NiU3O10 [P-1] was studied in r2SCAN+U and HSE06, where its static dielectric constant equals 13.4.

ZrNiAl₂ intermetallic [Cmcm, orthorhombic] was studied in r2SCAN, where its quadrupole coupling size (Ni) equals 15.8 MHz, its highest NQR line (Ni) equals 8.02 MHz, its field gradient Vzz (Al) equals 1.51 ×10²¹ V/m², its field gradient's asymmetry (Al) equals 0.02, its quadrupole coupling size (Al) equals 5.37 MHz and its highest NQR line (Al) equals 1.61 MHz.

Within r2SCAN + spin-orbit coupling, BrCs₅F₄ [C2/m, monoclinic] is found to have a valence spin splitting of 0.00 meV, a valence spin splitting coefficient α of 0.00 eV Å, a conduction spin splitting of 0.00 meV and a conduction spin splitting coefficient α of 0.00 eV Å.

GdRh3 [P63/mmc] was studied in r2SCAN, where its magnetic moment equals 1.74 μB per atom.